According to r²SCAN, CdF$_6$Sn in R$\bar{3}$ has an average on-site force constant of Cd of 168 N/m, an average on-site force constant of Sn of 566 N/m and an average on-site force constant of F of 132 N/m.
At the r²SCAN level, Mg$_2$O$_6$TeZn in R3 shows an average on-site force constant of Mg of 175 N/m, an average on-site force constant of Zn of 135 N/m, an average on-site force constant of Te of 762 N/m and an average on-site force constant of O of 233 N/m.